First-principles data

r2SCAN+rVV10 gives HgAl2Te4 [I-4] (at 300 K) a 50% quantile of the κ_L-weighted phonon frequency distribution for a 100 nm grain size of 30 cm-1 and a 90% quantile of the κ_L-weighted phonon frequency distribution for a 100 nm grain size of 93 cm-1.

r2SCAN+rVV10 gives Ag3TaTe4 [P-43m, #215] (300 K) a 50% quantile of the κ_L-weighted phonon frequency distribution for a 100 nm grain size of 23 cm-1 and a 90% quantile of the κ_L-weighted phonon frequency distribution for a 100 nm grain size of 45 cm-1.

r2SCAN+U predicts that MgNiO2 [P4/mmm, #123] (300 K) has a 50% quantile of the κ_L-weighted phonon frequency distribution for a 100 nm grain size of 200 cm-1 and a 90% quantile of the κ_L-weighted phonon frequency distribution for a 100 nm grain size of 396 cm-1.

r²SCAN gives AgBi2O4 [P4/ncc, #130] (600 K) a 50% quantile of the κ_L-weighted phonon frequency distribution for a 100 nm grain size of 37 cm-1 and a 90% quantile of the κ_L-weighted phonon frequency distribution for a 100 nm grain size of 221 cm-1.

r²SCAN predicts that Pr4O4Se3 [Amm2, #38] (300 K) has a 50% quantile of the κ_L-weighted phonon frequency distribution for a 100 nm grain size of 72 cm-1 and a 90% quantile of the κ_L-weighted phonon frequency distribution for a 100 nm grain size of 337 cm-1.

r²SCAN predicts that ScFe2Si2 [Pbcm] (at 600 K) has a 50% quantile of the κ_L-weighted phonon frequency distribution for a 100 nm grain size of 126 cm-1 and a 90% quantile of the κ_L-weighted phonon frequency distribution for a 100 nm grain size of 258 cm-1.

r2SCAN+U gives PdVF6 [P-1, #2] (600 K) a 50% quantile of the κ_L-weighted phonon frequency distribution for a 100 nm grain size of 55 cm-1 and a 90% quantile of the κ_L-weighted phonon frequency distribution for a 100 nm grain size of 162 cm-1.

r2SCAN+U gives SrW2O6 [C2/m] (at 300 K) a 50% quantile of the κ_L-weighted phonon frequency distribution for a 100 nm grain size of 63 cm-1 and a 90% quantile of the κ_L-weighted phonon frequency distribution for a 100 nm grain size of 266 cm-1.

r²SCAN predicts that Pt2SeS [P-4m2] (at 300 K) has a 50% quantile of the κ_L-weighted phonon frequency distribution for a 100 nm grain size of 69 cm-1 and a 90% quantile of the κ_L-weighted phonon frequency distribution for a 100 nm grain size of 121 cm-1.

r2SCAN+rVV10 predicts that MgGa2Te4 [R-3m, #166] (300 K) has a 50% quantile of the κ_L-weighted phonon frequency distribution for a 100 nm grain size of 50 cm-1 and a 90% quantile of the κ_L-weighted phonon frequency distribution for a 100 nm grain size of 81 cm-1.

r2SCAN+rVV10 predicts that CdAl4Sb4S [R3m, #160] (300 K) has a 50% quantile of the κ_L-weighted phonon frequency distribution for a 100 nm grain size of 68 cm-1 and a 90% quantile of the κ_L-weighted phonon frequency distribution for a 100 nm grain size of 110 cm-1.

r2SCAN+U gives K2MnNb6Cl18 [R-3, #148] (300 K) a 50% quantile of the κ_L-weighted phonon frequency distribution for a 100 nm grain size of 31 cm-1 and a 90% quantile of the κ_L-weighted phonon frequency distribution for a 100 nm grain size of 154 cm-1.

r2SCAN+rVV10 gives K2CaMgSb2 [P-4m2, #115] (300 K) a 50% quantile of the κ_L-weighted phonon frequency distribution for a 100 nm grain size of 48 cm-1 and a 90% quantile of the κ_L-weighted phonon frequency distribution for a 100 nm grain size of 123 cm-1.

r²SCAN predicts that ZnPtIrO6 [P-31c, #163] (300 K) has a 50% quantile of the κ_L-weighted phonon frequency distribution for a 100 nm grain size of 80 cm-1 and a 90% quantile of the κ_L-weighted phonon frequency distribution for a 100 nm grain size of 255 cm-1.

r²SCAN predicts that RhSbSe [P2_13, #198] (300 K) has a 50% quantile of the κ_L-weighted phonon frequency distribution for a 100 nm grain size of 83 cm-1 and a 90% quantile of the κ_L-weighted phonon frequency distribution for a 100 nm grain size of 179 cm-1.

r2SCAN+U gives NiGeF6 [R-3] (at 600 K) a 50% quantile of the κ_L-weighted phonon frequency distribution for a 100 nm grain size of 76 cm-1 and a 90% quantile of the κ_L-weighted phonon frequency distribution for a 100 nm grain size of 201 cm-1.